DFT results

When cubic CaF8Hg3 (Pm-3m, no. 221) is calculated with DFT (PBEsol), the ⟨ε_∞⟩ is 3.361, the average linear thermal expansion coefficient at 300 K is 21.81 ×10⁻⁶ K⁻¹, the C_p(300 K) is 287.2 J/(mol K), the standard entropy at 298.15 K is 376.4 J/(mol K), the long-wavelength refractive index n_∞ averaged over polarisation directions is 1.833 and the birefringence (n_e − n_o) is 0.000.

We ran DFT (PBEsol) on tetragonal CdGe2MgP4 (I-4, no. 82) and found that its ⟨ε_∞⟩ is 11.05, its average linear thermal expansion coefficient at 300 K is 4.191 ×10⁻⁶ K⁻¹, its thermodynamic Grüneisen parameter γ_th at 300 K is 0.537, its C_p(300 K) is 176.56 J/(mol K), its standard entropy at 298.15 K is 226.96 J/(mol K) and its long-wavelength refractive index n_∞ averaged over polarisation directions is 3.325.

We ran DFT (PBEsol) on Ga4S4TeSe (Imm2) and found that its ⟨ε_∞⟩ is 6.165, its C_p(300 K) is 228.1 J/(mol K), its standard entropy at 298.15 K is 334.2 J/(mol K) and its long-wavelength refractive index n_∞ averaged over polarisation directions is 2.483.

We ran DFT (PBEsol) on Mg2SnGeP4 (I-4) and found that its ⟨ε_∞⟩ is 9.556, its average linear thermal expansion coefficient at 300 K is 3.283 ×10⁻⁶ K⁻¹, its thermodynamic Grüneisen parameter γ_th at 300 K is 0.407, its C_p(300 K) is 176.24 J/(mol K), its standard entropy at 298.15 K is 221.04 J/(mol K) and its long-wavelength refractive index n_∞ averaged over polarisation directions is 3.091.

We ran DFT (PBEsol) on tetragonal Ca2O8SeW (I-4, no. 82) and found that its ⟨ε_∞⟩ is 3.704, its average linear thermal expansion coefficient at 300 K is 12.60 ×10⁻⁶ K⁻¹, its thermodynamic Grüneisen parameter γ_th at 300 K is 1.311, its C_p(300 K) is 228.0 J/(mol K), its standard entropy at 298.15 K is 241.9 J/(mol K) and its long-wavelength refractive index n_∞ averaged over polarisation directions is 1.925.

When rhombohedral AlF6Rh (R-3, no. 148) is calculated with DFT (PBEsol), the ⟨ε_∞⟩ is 2.956, the average linear thermal expansion coefficient at 300 K is 14.93 ×10⁻⁶ K⁻¹, the CTE perpendicular to c at 300 K is 19.48 ×10⁻⁶ K⁻¹, the linear thermal expansivity along c at 300 K is 5.829 ×10⁻⁶ K⁻¹, the thermodynamic Grüneisen parameter γ_th at 300 K is 0.733 and the C_p(300 K) is 155.92 J/(mol K).

We ran DFT (PBEsol) on tetragonal AlGaSe4Zn (I-4, no. 82) and found that its ⟨ε_∞⟩ is 7.241, its average linear thermal expansion coefficient at 300 K is 8.012 ×10⁻⁶ K⁻¹, its thermodynamic Grüneisen parameter γ_th at 300 K is 0.624, its C_p(300 K) is 163.10 J/(mol K), its standard entropy at 298.15 K is 242.69 J/(mol K) and its long-wavelength refractive index n_∞ averaged over polarisation directions is 2.691.

When cubic Br4K3Tl (Pm-3m, no. 221) is calculated with DFT (PBEsol), the ⟨ε_∞⟩ is 3.295, the average linear thermal expansion coefficient at 300 K is 38.32 ×10⁻⁶ K⁻¹, the thermodynamic Grüneisen parameter γ_th at 300 K is 1.667, the C_p(300 K) is 208.00 J/(mol K), the standard entropy at 298.15 K is 410.40 J/(mol K) and the long-wavelength refractive index n_∞ averaged over polarisation directions is 1.815.

We ran DFT (PBEsol) on tetragonal AgBS2 (I-42d, no. 122) and found that its ⟨ε_∞⟩ is 8.007, its average linear thermal expansion coefficient at 300 K is 6.135 ×10⁻⁶ K⁻¹, its thermodynamic Grüneisen parameter γ_th at 300 K is 0.895, its C_p(300 K) is 80.84 J/(mol K), its standard entropy at 298.15 K is 101.76 J/(mol K) and its long-wavelength refractive index n_∞ averaged over polarisation directions is 2.830.

We ran DFT (PBEsol) on HfThSi2O8 (I-4m2) and found that its ⟨ε_∞⟩ is 3.887, its average linear thermal expansion coefficient at 300 K is 2.728 ×10⁻⁶ K⁻¹, its thermodynamic Grüneisen parameter γ_th at 300 K is 0.661, its C_p(300 K) is 209.0 J/(mol K), its standard entropy at 298.15 K is 204.1 J/(mol K) and its long-wavelength refractive index n_∞ averaged over polarisation directions is 1.972.